With r²SCAN, we obtain for orthorhombic Ag3 Al5 Ba2 (Ibam) a reflectance (450 nm) of 49 %, a reflectance (550 nm) of 51 %, a reflectance (633 nm) of 60 % and a reflectance (650 nm) of 61 %.